{"compound": "Cd4KP3", "space_group": "R-3m", "method": "r2SCAN", "net moment [μB/formula unit]": 0.00}
{"compound": "Rb2LiYF6", "space_group": "Fm-3m", "method": "HSE06", "net moment [μB/formula unit]": 0.00}